Simulation summary

CaCl2F2 (space group C2/m) was studied in HSE06 hybrid DFT, where its calculated E_gap equals 4.26 eV.
NiO2Pt (space group R-3m) (u: 6.0, double counting: following, bands: r2scan, kelvin: 600) was studied in r2SCAN+DMFT at 600 K with U = 6 eV (remark: with mostly assumed scattering), where its DMFT power factor in the paramagnetic state at 600 K equals 0.1 μW/(cm K²) and its κe(600 K) from paramagnetic DMFT equals 64.4 W m-1 K-1.
Within r2SCAN meta-GGA, ordered IrBiSe0.25S0.75 (space group R3) is found to have a mean atomic volume of 20.1 Å3/atom.
Co3PdPt12 (space group P4/mmm) was studied in r2SCAN meta-GGA, where its D(EF) equals 0.87 per eV per atom.
S3Se3TiZr2 (space group R3) (-1% [11-20] uniaxial strain) was studied in r2SCAN0, where its calculated E_gap equals 1.78 eV.
Within r2SCAN+SOC, Cr3Rh3Ir2 (space group Immm) is found to have a MAE density of 10.0 MJ/m³, an E_MAE of 2.3 meV per magnetic atom, a μ₀H_K of 120 T, a hardness parameter κ of 17.53, a theoretical (BH)_max of 8 kJ/m³ and a net spin magnetization of 0.20 T.
C4CrMoW2 (space group P-62m) was studied in PBEsol+DMFT, where its largest paramagnetic-state d-shell local moment at long times equals 0.083 μ_B, its largest instantaneous d-shell magnetic moment equals 1.862 μ_B and its QP mass enhancement equals 1.055.
Within r2SCAN+rVV10, a LaMg(110)/Hf2Te(001) junction is found to have a W_sep of 1.53 J/m², a closest atomic contact across the interface of 2.98 Å and a contact potential difference Φ(film) − Φ(substrate) of -0.142 eV.
Br6I2Rb3U (space group C2/m) was studied in HSE06 hybrid DFT, where its magnitude of the largest U magnetic moment within atomic spheres equals 1.20 μ_B.
CsRb2OsCl8 (space group P2/m) was studied in r2SCAN+rVV10, where its net magnetization equals 0.00 μB/atom.
the IrO6ScSr2 (001) surface (space group C2/m) (terminated by Sc over O) was studied in r2SCAN meta-GGA, where its work function Φ equals 2.18 eV.
Ir2RuV3 (space group P4/mmm) was studied in r2SCAN meta-GGA, where its reflectivity at 450 nm equals 61 %, its reflectivity at 550 nm equals 63 %, its reflectivity at 633 nm equals 62 % and its reflectivity at 650 nm equals 61 %.